Calculations on Cs3SrMg2Cl9 [P-3m1, #164] with r2SCAN+rVV10 yield a unit cell volume (15 atoms) of 426.1 Å³. Calculations on Ca4O3F2 [C2/m, #12] with PET-OMAD-S (machine-learned potential) yield a unit cell volume of 270.6 Å³ and a number of atoms in the cell of 18.